{"formula": "NiPd2Si6", "sg": "Immm, No. 71", "xc": "optB88-vdW", "volume of the conventional unit cell [Å³]": 280.8, "number of atoms in the cell": 18}
{"formula": "PbB2HfSe6", "sg": "R-3, No. 148", "xc": "GGA-PBEsol", "volume of the conventional unit cell (hexagonal axes, Z = 3) [Å³]": 737.1}
{"formula": "Ba2LaTaO6", "sg": "R-3", "xc": "GGA-PBEsol", "volume of the conventional unit cell (hexagonal axes) [Å³]": 475.6, "number of formula units Z": 3}
{"formula": "Ta2Re2S7Se", "sg": "P3m1", "xc": "PBE+D3(BJ)", "volume of the conventional unit cell [Å³]": 217.6, "number of atoms in the cell": 12}
{"formula": "CuCo3WTa", "sg": "R3m, No. 160", "xc": "MACE-MPA-0 (machine-learned potential)", "volume of the conventional unit cell (hexagonal axes) [Å³]": 226.5, "number of atoms in the cell": 18}
{"formula": "Y2FeAl4Ge2", "sg": "I4/mmm", "xc": "optPBE-vdW", "volume of the conventional unit cell [Å³]": 339.1, "number of formula units Z": 2, "volume per atom [Å³]": 18.84}
{"formula": "TiNiGeV", "sg": "Pmn2_1, No. 31", "xc": "PET-OMat-S (machine-learned potential)", "volume of the conventional unit cell [Å³]": 111.4, "number of atoms in the cell": 8, "volume per atom [Å³]": 13.93}
{"formula": "SrLaON", "sg": "Pmma", "xc": "r²SCAN", "volume of the conventional unit cell (8 atoms) [Å³]": 166.4, "volume per atom [Å³]": 20.80}
{"formula": "spinel Ga2ZnO4", "sg": "Fd-3m, No. 227", "xc": "SevenNet-l3i5 (machine-learned potential)", "volume of the conventional unit cell [Å³]": 605.2, "number of formula units Z": 8}
{"formula": "Sn2SrO3", "sg": "Pcca, No. 54", "xc": "optB86b-vdW", "volume of the conventional unit cell (24 atoms) [Å³]": 546.7}
{"formula": "AlB3Sb4", "sg": "C2/m, No. 12", "xc": "PBE+D3(BJ)", "volume of the conventional unit cell (32 atoms) [Å³]": 636.0}
{"formula": "IrRhPt4Al8", "sg": "P2/m", "xc": "HSE", "volume of the conventional unit cell [Å³]": 210.6, "number of atoms in the cell": 14}